First-principles data

PrOs2 (space group Fd-3m)
functional: r²SCAN
bare Drude plasma energy: 4.12 eV
energy of the lowest plasmon mode: 14.57 eV
plasmonic FOM (−Re ε/Im ε) at 633 nm: 0.56
fraction of incident sunlight absorbed by an opaque specimen: 33 %
visible light transmittance of a 10 nm film: 13 %
mean interband ε″ (800–2500 nm): 52

MgZr2Pd9 (space group P4/mmm)
functional: r²SCAN
N(EF): 0.39 per eV per atom

manganese(II) bromide (MnBr2) (space group P-3m1)
functional: LAK
remark: in its own antiferromagnetic order
magnetic moment: 0.00 μ_B/atom

α-tin selenide
functional: r2SCAN+rVV10
F_vib(50 K): 18 meV per atom
F_vib(100 K): 11 meV per atom
F_vib(200 K): -19 meV per atom
F_vib(298 K): -60 meV per atom
F_vib(600 K): -231 meV per atom
F_vib(1000 K): -517 meV per atom

CaCuMg6O8 (space group P4/mmm)
functional: r2SCAN+U
mean local plus induced spin moment per Cu atom: 1 μB

ZnAlON (space group Pmc21), Zn vacancy
functional: r2SCAN with HSE06 band edges
number of unpaired electrons (q = +3): 1
number of unpaired electrons (q = +2): 0.00
number of unpaired electrons (q = 0): 2
number of unpaired electrons (q = -1): 1
number of unpaired electrons (q = -2): 0.00

TlCl4 (space group C2/m)
functional: r2SCAN+rVV10
mean atomic volume: 32.2 Å3/atom

La5MgZn6 (space group Immm)
functional: r²SCAN
dNN(Mg–Zn): 2.95 Å
dNN(La–Zn): 3.10 Å

Ba2LaSbO6(10-11) (space group R-3), outermost layer a half-occupied layer of La, subsurface O, from the bulk band edges
functional: HSE06
surface electron affinity (EA): -2.00 eV

Mo2CoRh (space group Pmmm)
functional: r²SCAN
magnetic moment: 0.00 μ_B/atom

Ag3ReBr2F6 (space group C2/m)
functional: r²SCAN
energy separation to the next valence band of the same spin: 0.09 eV

HfSn2S6 (space group R-3), at 2 GPa
functional: PET-OMAD-S+D3(BJ) (machine-learned potential)
mean atomic volume: 20.1 Å3/atom